First-principles data

ScTaO₄(110) [P2/c]/AlInAs₂(100) [P4̄m2] [zincblende (110)], coincidence cell 2 by r2SCAN+rVV10 => work of separation 0.806 J/m², shortest distance across 1.76 Å, interface dipole -0.984 eV
Au(111)/MoB(112) (α-MoB structure) interface by r2SCAN+rVV10 => work of separation 2.65 J/m², work of adhesion (at most twice the metal's surface energy) 2.45 J/m², contact angle 0 degrees, spacing 1.99 Å